r²SCAN+rVV10 run on α-PbO2-type calcium chloride finished: volumetric mass density = 2.26 g/cc, ΔE vs. competing phases = 8 meV per atom, E_coh = 4.41 eV per atom [observed: CaCl2 (Pnnm): density 2.1 g/cm³ (298 K), cohesive energy 4.23 eV per atom]
DFT-r2SCAN run on Lu7Ir5Te8 in Amm2 finished: ΔHf = -1.09 eV per atom